{"compound": "ε-HfH2", "system": "hole transport", "method": "r2SCAN+SOC", "remark": "The undoped crystal's own electrons and holes change the coefficient by 10 μV/K or more up to 10²¹ per cm³ at 300 K, up to 10²¹ at 600 K and up to 10²¹ at 900 K, and the second set's often at heavier doping and lower temperature too. Those values, of which some even have their sign reversed, hang on the overlap, and on giving electrons and holes the same relaxation time. r2SCAN can close a real gap. HSE06 gives these bands no gap", "Seebeck coefficient at 300 K (doping 1e+18 per cm³) [μV/K]": -5, "Seebeck coefficient at 300 K (doping 1e+19 per cm³) [μV/K]": -5, "Seebeck coefficient at 300 K (doping 1e+20 per cm³) [μV/K]": -5, "Seebeck coefficient at 300 K (doping 1e+21 per cm³) [μV/K]": -4}
{"compound": "Al2GeO4F2", "space_group": "Pnma", "system": "hole transport", "method": "HSE06+SOC", "Seebeck coefficient at 300 K (doping 1e+18 per cm³) [μV/K]": 618, "Seebeck coefficient at 300 K (doping 1e+19 per cm³) [μV/K]": 420, "Seebeck coefficient at 300 K (doping 1e+20 per cm³) [μV/K]": 228, "Seebeck coefficient at 300 K (doping 1e+21 per cm³) [μV/K]": 78}
{"compound": "SbS", "space_group": "P-3m1", "system": "hole transport", "method": "r2SCAN+SOC", "remark": "The undoped crystal's own electrons and holes change the coefficient by 10 μV/K or more up to 10²⁰ per cm³ at 300 K, up to 10²⁰ at 600 K and up to 10²⁰ at 900 K, and the second set's often at heavier doping and lower temperature too. Those values, of which some even have their sign reversed, hang on the gap, and on giving electrons and holes the same relaxation time. r2SCAN usually makes a gap too narrow. HSE06 gives these bands a gap of 0.05 eV", "Seebeck coefficient at 300 K (doping 1e+18 per cm³) [μV/K]": -55, "Seebeck coefficient at 300 K (doping 1e+19 per cm³) [μV/K]": -43, "Seebeck coefficient at 300 K (doping 1e+20 per cm³) [μV/K]": 48, "Seebeck coefficient at 300 K (doping 1e+21 per cm³) [μV/K]": 15}
{"compound": "K2S5", "space_group": "P2_12_12_1", "system": "hole transport", "method": "HSE06+SOC", "Seebeck coefficient at 300 K (doping 1e+18 per cm³) [μV/K]": 653, "Seebeck coefficient at 300 K (doping 1e+19 per cm³) [μV/K]": 454, "Seebeck coefficient at 300 K (doping 1e+20 per cm³) [μV/K]": 256, "Seebeck coefficient at 300 K (doping 1e+21 per cm³) [μV/K]": 72}
{"compound": "cubic antiperovskite Ca3GeO", "space_group": "Pm-3m", "system": "holes", "method": "r2SCAN+SOC", "remark": "The undoped crystal's own electrons and holes change the coefficient by 10 μV/K or more up to 10¹⁹ per cm³ at 600 K and up to 10¹⁹ at 900 K, and the second set's often at heavier doping and lower temperature too. Those values hang on the gap, and on giving electrons and holes the same relaxation time. r2SCAN usually makes a gap too narrow. HSE06 gives these bands a gap of 0.44 eV", "Seebeck coefficient at 300 K (doping 1e+18 per cm³) [μV/K]": 284, "Seebeck coefficient at 300 K (doping 1e+19 per cm³) [μV/K]": 133, "Seebeck coefficient at 300 K (doping 1e+20 per cm³) [μV/K]": 59}
{"compound": "KMo3Se3", "space_group": "P63/m", "system": "holes", "method": "HSE06+SOC", "Seebeck coefficient at 300 K (doping 1e+18 per cm³) [μV/K]": -1, "Seebeck coefficient at 300 K (doping 1e+19 per cm³) [μV/K]": 4}
{"compound": "keutschite (AgCu2AsS4)", "system": "hole transport", "method": "HSE06+SOC", "Seebeck coefficient at 300 K (doping 1e+18 per cm³) [μV/K]": 463, "Seebeck coefficient at 300 K (doping 1e+19 per cm³) [μV/K]": 278, "Seebeck coefficient at 300 K (doping 1e+20 per cm³) [μV/K]": 144, "Seebeck coefficient at 300 K (doping 1e+21 per cm³) [μV/K]": 67}
{"compound": "Ag2SnTeS2", "space_group": "Cmc2_1", "system": "conduction electrons", "method": "r2SCAN+SOC", "remark": "The undoped crystal's own electrons and holes change the coefficient by 10 μV/K or more up to 10¹⁸ per cm³ at 900 K, and the second set's often at heavier doping and lower temperature too. Those values hang on the gap, and on giving electrons and holes the same relaxation time. r2SCAN usually makes a gap too narrow. HSE06 gives these bands a gap of 1.06 eV", "Seebeck coefficient at 300 K (doping 1e+18 per cm³) [μV/K]": -215, "Seebeck coefficient at 300 K (doping 1e+19 per cm³) [μV/K]": -76, "Seebeck coefficient at 300 K (doping 1e+20 per cm³) [μV/K]": -25}
{"compound": "NdTeCl", "space_group": "P4/nmm", "system": "hole transport", "method": "DFT-HSE06", "Seebeck coefficient at 300 K (doping 1e+18 per cm³) [μV/K]": 503, "Seebeck coefficient at 300 K (doping 1e+19 per cm³) [μV/K]": 307, "Seebeck coefficient at 300 K (doping 1e+20 per cm³) [μV/K]": 132, "Seebeck coefficient at 300 K (doping 1e+21 per cm³) [μV/K]": 12}
{"compound": "weberite Ca2Sb2O7", "system": "conduction electrons", "method": "r2SCAN+SOC", "Seebeck coefficient at 300 K (doping 1e+18 per cm³) [μV/K]": -357, "Seebeck coefficient at 300 K (doping 1e+19 per cm³) [μV/K]": -172, "Seebeck coefficient at 300 K (doping 1e+20 per cm³) [μV/K]": -49}
{"compound": "Tb2MgGe2", "space_group": "P4/mbm", "system": "conduction electrons", "method": "DFT-HSE06", "Seebeck coefficient at 300 K (doping 1e+18 per cm³) [μV/K]": 2, "Seebeck coefficient at 300 K (doping 1e+19 per cm³) [μV/K]": 2, "Seebeck coefficient at 300 K (doping 1e+20 per cm³) [μV/K]": 2, "Seebeck coefficient at 300 K (doping 1e+21 per cm³) [μV/K]": 2}
{"compound": "half-Heusler ScPtBi", "system": "hole transport", "method": "r2SCAN+SOC", "remark": "The undoped crystal's own electrons and holes change the coefficient by 10 μV/K or more up to 10¹⁹ per cm³ at 300 K, up to 10²⁰ at 600 K and up to 10²⁰ at 900 K, and the second set's often at heavier doping and lower temperature too. Those values, of which some even have their sign reversed, hang on the gap, and on giving electrons and holes the same relaxation time. HSE06 gives these bands no gap", "Seebeck coefficient at 300 K (doping 1e+18 per cm³) [μV/K]": 17, "Seebeck coefficient at 300 K (doping 1e+19 per cm³) [μV/K]": 104, "Seebeck coefficient at 300 K (doping 1e+20 per cm³) [μV/K]": 75, "Seebeck coefficient at 300 K (doping 1e+21 per cm³) [μV/K]": 24}
{"compound": "wurtzite ZnO", "space_group": "P63mc", "system": "holes", "method": "r2SCAN+SOC", "remark": "The undoped crystal's own electrons and holes change the coefficient by 10 μV/K or more up to 10¹⁸ per cm³ at 900 K, and the second set's often at heavier doping and lower temperature too. Those values hang on the gap, and on giving electrons and holes the same relaxation time. r2SCAN usually makes a gap too narrow. HSE06 gives these bands a gap of 2.52 eV", "Seebeck coefficient at 300 K (doping 1e+18 per cm³) [μV/K]": 626, "Seebeck coefficient at 300 K (doping 1e+19 per cm³) [μV/K]": 430, "Seebeck coefficient at 300 K (doping 1e+20 per cm³) [μV/K]": 243, "Seebeck coefficient at 300 K (doping 1e+21 per cm³) [μV/K]": 98}
{"compound": "C14H8Ag2N8", "space_group": "P-1", "system": "electrons", "method": "r2SCAN+SOC", "Seebeck coefficient at 300 K (doping 1e+18 per cm³) [μV/K]": -560, "Seebeck coefficient at 300 K (doping 1e+19 per cm³) [μV/K]": -363, "Seebeck coefficient at 300 K (doping 1e+20 per cm³) [μV/K]": -178, "Seebeck coefficient at 300 K (doping 1e+21 per cm³) [μV/K]": -51}
{"compound": "NaSnP", "space_group": "P6_3mc", "system": "hole transport", "method": "HSE06+SOC", "Seebeck coefficient at 300 K (doping 1e+18 per cm³) [μV/K]": 570, "Seebeck coefficient at 300 K (doping 1e+19 per cm³) [μV/K]": 372, "Seebeck coefficient at 300 K (doping 1e+20 per cm³) [μV/K]": 174, "Seebeck coefficient at 300 K (doping 1e+21 per cm³) [μV/K]": 30}
{"compound": "langasite-type La3Ga5ZrO14", "system": "conduction electrons", "method": "HSE06+SOC", "Seebeck coefficient at 300 K (doping 1e+18 per cm³) [μV/K]": -386, "Seebeck coefficient at 300 K (doping 1e+19 per cm³) [μV/K]": -197, "Seebeck coefficient at 300 K (doping 1e+20 per cm³) [μV/K]": -61}